Simulation summary

Q: What does rev-vdW-DF2 give for PdSnSe4 [C2/m]?
A: The lowest q = 0 optical phonon frequency ν_opt (minus sign if imaginary) is 77.31 cm⁻¹.

Task: estimate the r²SCAN+rVV10 result for amorphous 88.3SiO₂–11.7K₂O (mol%) (remark: a learned potential made the glass).
Answer: density 2.30 g/cc